Calculated properties

compound, symmetry, system, expt., theory, remark, result
ordered Sr0.5Ca0.5SnO3, "Amm2, #38", -, -, MACE-MPA-0 (machine-learned potential), -, isotropic aggregate V_S 3.307 km s⁻¹; Debye characteristic temperature from elastic data 464.0 K
chromium cobalt arsenide Cr3CoAs4, "P2/m, #10", -, -, r2SCAN, -, C44 46.3 GPa; C55 92.7 GPa; C66 91.1 GPa; C15 0.8 GPa; C25 0.9 GPa; C35 -2.1 GPa
ordered KFeAl0.5Ga0.5H6, "C2, #5", -1.5% (001) biaxial strain, -, HSE06, -, computed VBM–CBM gap 3.53 eV
intermetallic Ti8CoAu3, "P4/mmm, #123", -, -, r2SCAN, -, maximum local spin magnetic moment μ_spin within a sphere 1.24 μB
hafnium iridium boride HfIr3B4, "P6_3/m, #176", -, -, r2SCAN, -, electric field gradient V_zz at Hf 1.82 ×10²¹ V/m²; (V_xx − V_yy)/V_zz at the Hf site 0.00; absolute value of eQV_zz/h at the hafnium nucleus 148 MHz; position of the highest-frequency peak in the hafnium NQR spectrum 31.7 MHz
tetragonal AlGaAs2(100) [zincblende (110)]/InSe(0001) (P6_3/mmc) heterostructure, -, -, -, r2SCAN+rVV10 with HSE06 band edges, -, valence band offset (AlGaAs2 relative to InSe) 0.229 eV; conduction band offset (AlGaAs2 relative to InSe) 0.857 eV
thiospinel CoRh2S4, Fd-3m, -, -, r2SCAN, -, energy above hull (E_hull) 0.0 meV atom⁻¹; atomisation energy per atom 4.53 eV/atom; density 5.51 g/cm3
tetragonal GeS2, "I-42d, #122", -, GeS2 (amorphous): bulk modulus 13.5 GPa, r2SCAN+rVV10, -, bulk modulus K 27 GPa
intermetallic WZn, "P2_1/m, #11", -, -, HSE06, doubtful, Fermi-surface average of v_F 5.575 10⁵ m/s
chromium carbide Cr2C, "P-31m, #162", -, -, r2SCAN, -, reflectivity for light of wavelength 450 nm 56 %; reflectivity for light of wavelength 550 nm 57 %; reflectivity for light of wavelength 633 nm 58 %; reflectivity for light of wavelength 650 nm 58 %
LiGe2MoO6, "C2/c, #15", -, -, r2SCAN+U, -, energy above hull (E_hull) 0.0 meV atom⁻¹; density 4.94 g/cm3
intermetallic Sc3Pd2In, "P4/mmm, #123", -, -, r2SCAN, -, nearest-neighbour Sc–Pd distance 2.83 Å; nearest-neighbour Sc–In distance 3.11 Å